Simulation summary

delafossite AgAlO2 (space group R-3m)
functional: DFT (r2SCAN)
mass-specific heat capacity at 300 K: 0.444 J/(g K)

SnPtS (space group Pca2<sub>1</sub>, no. 29), at 300 K
functional: DFT (r2SCAN)
force from third-order IFCs as % of that from second-order IFCs at classical thermal displacements: 14
100 × τ<sub>4ph</sub>⁻¹/τ<sub>total</sub>⁻¹ for heat-carrying modes: 5
tunnelling contribution as a percentage of thermal conductivity: 0.00

V<sub>2</sub>Li<sub>2</sub>Si<sub>5</sub>O<sub>13</sub> (space group P-1, no. 2)
functional: DFT (r2SCAN)
rigidity modulus: 48 GPa
elastic modulus: 122 GPa

AlB<sub>3</sub>P<sub>2</sub>As<sub>2</sub> (space group Cmm2, no. 35), on the lattice of AlB3P2Sb2
functional: DFT (r2SCAN)
lowest q = 0 optical phonon frequency ν<sub>opt</sub> (minus sign if imaginary): 157.8 cm^-1

ZnSr<sub>2</sub>TeO<sub>6</sub> (space group C2/m, no. 12)
functional: DFT (r2SCAN)
average Bader volume of Sr: 15.8 Å3
average Bader volume of Zn: 8.4 Å3
average Bader volume of Te: 8.2 Å3
average Bader volume of O: 12.9 Å3

Ca4AuSnN2 (space group Amm2), 119Sn Mössbauer spectrum
functional: DFT (r2SCAN)
Sn Mössbauer isomer shift with respect to CaSnO<sub>3</sub> or SnO<sub>2</sub>: 2.11 mm/s
quadrupolar splitting for Sn: -1.64 mm/s
zz component of the Sn electric-field-gradient tensor in its principal axis system: 19.2 ×10²¹ V/m²
EFG asymmetry parameter η at the Sn site: 0.43

AlMoZr<sub>2</sub> (space group P4/mmm, no. 123)
functional: DFT (r2SCAN)
reflection dip wavelength λ<sub>dip</sub>: 530 nm
dip reflectance: 52 %

GaMnPt<sub>2</sub> (space group P4/mmm, no. 123)
functional: DFT (r2SCAN)
mean imaginary part of the interband dielectric function from 800 to 2500 nm: 34